Q: What does WC give for a neutral vacancy on the indium sublattice (next to 2 Al and 10 In) in ordered In₀.₈₇₅Al₀.₁₂₅ (Fm3̄m, #225) (32-site supercell) (remark: doubtful)?
A: The density of states within about 0.4 eV of the Fermi energy is 0.558 states/eV per atom.

Task: estimate the MS1 result for gold indium tin antimonide (Au₄In₃Sn₃Sb₂) (R3m, #160).
Answer: density of states within about 0.4 eV of the Fermi energy 0.415 states/eV per atom

Q: What does OFR2 give for β1-Ni₃Si?
A: The density of states within about 0.4 eV of the Fermi energy is 0.625 states/eV per atom.

Q: What does BEEF-vdW give for a silicon substitutional on gold in L10 CuAu (P4/mmm, #123) (1 out of 16)?
A: The density of states within about 0.4 eV of the Fermi energy is 0.292 states/eV per atom.

Task: estimate the PBEsol+SOC result for Ti substituting for Np in NpSi3 (P4/mmm) (1 in 8) (remark: doubtful).
Answer: density of states within about 0.4 eV of the Fermi energy 0.937 states/eV per atom, net spin magnetic moment per cell 1.728 μB, maximum atom-resolved spin moment 1.447 μB and magnitude of the largest atomic orbital magnetic moment 1.105 μB

Task: estimate the HSE result for mu-phase Ni₇Ta₆.
Answer: density of states within about 0.4 eV of the Fermi energy 0.719 states/eV per atom

Task: estimate the r²SCAN result for a copper substitutional on rhodium in ytterbium rhodium silicide (YbRh₂Si₂) (I4/mmm, #139) (1 out of 10) (remark: doubtful).
Answer: density of states within about 0.4 eV of the Fermi energy 2.208 states/eV per atom

Task: estimate the rev-vdW-DF2 result for W3PtS6Se2 (C2/m).
Answer: density of states within about 0.4 eV of the Fermi energy 0.407 states/eV per atom